* monoclinic Cs2CrPu3O12 in C2/m, #12: r2SCAN+U magnetic moment 8.00 μB per formula unit
* trigonal CrGa2S4 in P-3m1, #164: r2SCAN+rVV10 (remark: another spin order may be lower) magnetic moment 3.86 μB per formula unit
* Ca2VNi2 in C2/m: r2SCAN magnetic moment 0.00 μB per formula unit
* tetragonal Ba4HfTi3O12 in I4mm, #107: HSE06 magnetic moment 0.00 μB per formula unit
* monoclinic Ba4CoCuO6 in C2/m, #12: r2SCAN (remark: another spin order may be lower) magnetic moment 2.00 μB per formula unit
* Ta2Se in P-3m1: vdW-DF-cx magnetic moment 0.00 μB per formula unit
* monoclinic Fe2CoNiB4 in Pm, #6: PBE (remark: another spin order may be lower) magnetic moment 1.30 μB per formula unit
* rhombohedral PtNiF2 in R-3m, #166: HSE12 magnetic moment 2.32 μB per formula unit
* inverse Heusler Fe2CoSi: OFR2 magnetic moment 5.0 μB per formula unit
* hexagonal ZrRh3Ge2 in P63/mmc, #194: r2SCAN magnetic moment 0.00 μB per formula unit
* monoclinic ScIn3S6 in C2/m, #12: r2SCAN+rVV10 magnetic moment 0.00 μB per formula unit
* orthorhombic La2FeO5 in Cmc21, #36: r2SCAN+U (remark: the magnetic order is undecided) magnetic moment 4.0 μB per formula unit
* cubic Fe5Co3 in Im-3m, #229: r2SCAN magnetic moment 19.03 μB per formula unit
* monoclinic chromium tetraphosphide (CrP4) in C2/c, #15: HSEsol (remark: in its own antiferromagnetic order) magnetic moment 0.00 μB per formula unit
* CdSiAsP in Cc: r2SCAN magnetic moment 0.00 μB per formula unit
* tetragonal LaRu2P2 in I4/mmm, #139: r2SCAN+rVV10 magnetic moment 0.00 μB per formula unit
* monoclinic Dy4TiS6 in C2/m, #12: r2SCAN (remark: 4f moments left out) magnetic moment 1.92 μB per formula unit
* monoclinic Cs3TlNi2Te3S in P21, #4: r2SCAN magnetic moment 0.00 μB per formula unit
* tetragonal EuMg2Ag4 in I4/mmm, #139: WC (remark: another spin order may be lower) magnetic moment 7.00 μB per formula unit
* tetragonal Ba3Ni2O6 in I4/mmm, #139: HLE17 (remark: other calculations of this phase find no net moment) magnetic moment 2.01 μB per formula unit
* monoclinic Ba2Y2Zn8O13 in Cm, #8: r2SCAN magnetic moment 0.00 μB per formula unit
* tetragonal ZnBeGe2N4 in I-4, #82: r2SCAN magnetic moment 0.00 μB per formula unit
* mitrofanovite Pt3Te4: r2SCAN+D4 magnetic moment 0.00 μB per formula unit
* hexagonal Zr2BP in P63/mmc, #194: PBEsol magnetic moment 0.00 μB per formula unit
* tetragonal SrV2As2 in I4/mmm, #139: r2SCAN magnetic moment 0.00 μB per formula unit
* orthorhombic HfGaSi in Cmcm, #63: r2SCAN magnetic moment 0.00 μB per formula unit
* monoclinic chloryl fluoride (ClO2F) in Cc, #9: r2SCAN magnetic moment 0.00 μB per formula unit
* tetragonal TlAu4I5 in P-421m, #113: r2SCAN+rVV10 magnetic moment 0.00 μB per formula unit
* orthorhombic ThSiSe in Imm2, #44: HSE06 magnetic moment 0.00 μB per formula unit
* cubic CuPd3O3 in Pm-3m, #221: r2SCAN magnetic moment 1.03 μB per formula unit
* trigonal Sr5Nb4O15 in P-3c1, #165: r2SCAN magnetic moment 0.00 μB per formula unit
* monoclinic Mn2RhSe4 in Cm, #8: r2SCAN magnetic moment 0.00 μB per formula unit